First-principles data

rhombohedral Cs4Au7Sn2 (space group No. 166) by r2SCAN -> shortest Au–Sn distance 2.65 Å, distance between nearest gold atoms 2.78 Å, shortest Cs–Au distance 3.64 Å
hexagonal EuCoOS (space group No. 186) by r2SCAN -> mean phonon frequency 229 1/cm, equivalent Debye temperature for the first phonon frequency moment 440 K, widest phononic band gap 123 1/cm, zero-point vibrational energy 42.6 meV atom⁻¹, gravimetric heat capacity at constant volume (298 K) 0.340 J/(g K)
C10H12IN3O6S (space group P21/m) by r2SCAN+rVV10 shifted to the HSE06 gap -> long-wavelength refractive index 1.85, electronic dielectric constant 3.41, index of refraction n for 589 nm light 1.93, zero-frequency electronic birefringence Δn(0) 0.416, birefringence (λ = 589 nm) 0.513, V-number 12
triclinic Li2CaUCl8 (space group No. 2) by HSE06 -> computed band gap Eg 3.28 eV
Ag3(AsF6)F6 (space group P-1) by r2SCAN -> Ag 4d orbital occupancy per atom 9.2, normalized first moment of the occupied Ag 4d projected density of states about the VBM -2.82 eV, As 4s orbital occupancy per atom 0.6, normalized first moment of the occupied As 4s projected density of states about the VBM -10.79 eV, As 4p orbital occupancy per atom 0.9, normalized first moment of the occupied As 4p projected density of states about the VBM -7.04 eV
cubic Tl4CaU3O12 (space group No. 229) by r2SCAN -> electron effective mass mn* (density of states) 6.8 m₀, electron effective density of states (Nc) at 300 K 4.4e+20 cm⁻³, energy difference between the first and second conduction bands 0.00 eV, hole mass 0.99 m₀, density of states effective mass of holes 2.2 m₀, VB effective density of states at 300 K 8.1e+19 cm⁻³
orthorhombic ScCoBC (space group No. 26) by r2SCAN -> average volume per atom 11.0 Å3/atom
cubic Li7CrN4 (space group No. 215), double counting: fixed, bands: r2scan, kelvin: 600 by r2SCAN+DMFT at 600 K with a fixed double counting, paramagnetic -> paramagnetic DMFT band gap 0.0 eV, maximum single-axis long-lived local moment of the paramagnetic phase from DMFT 0.85 μB, largest DMFT instantaneous local moment m_inst along the spin quantisation axis 1.88 μB